Simulation summary

AuIn₂Ga₂ (P4/mbm, no. 127); r²SCAN; cell volume: 213.1 Å³; number of atoms in the cell: 10; volume per atom: 21.31 Å³
CuSiO₃ (Pmma, no. 51); GGA-PBE; cell volume (Z = 2): 137.3 Å³
Ag3NbTe2S2 (Cmm2); r²SCAN; cell volume: 480.0 Å³; number of formula units Z: 2
Be2Ge (Fm-3m); r²SCAN; cell volume: 154.0 Å³; number of atoms in the cell: 12
Ti₃Ir₂NiGa₂Al (Amm2, no. 38); GGA-PBEsol; cell volume (Z = 2): 258.6 Å³
Zn4STe3 (Pmm2); Stillinger-Weber (force field); cell volume: 209.1 Å³; number of formula units Z: 1
TaPt₂ (I4/mmm, no. 139); HSE; cell volume (Z = 2): 96.32 Å³
Na₆SiO (P6̄m2, no. 187); SevenNet-l3i5 (machine-learned potential); cell volume: 180.3 Å³; number of atoms in the cell: 8
Sc2FeZn6 (C2/m); r²SCAN; cell volume: 285.5 Å³; number of atoms in the cell: 18
WC-type TaC; vdW-DF-C09; cell volume (2 atoms): 22.78 Å³; volume per atom: 11.39 Å³
AlAsSiO (P4/nmm, no. 129); r²SCAN; cell volume (8 atoms): 128.9 Å³
GaAl4As5 (R3m); GFN1-xTB (tight binding); cell volume (hexagonal axes): 664.2 Å³; number of formula units Z: 3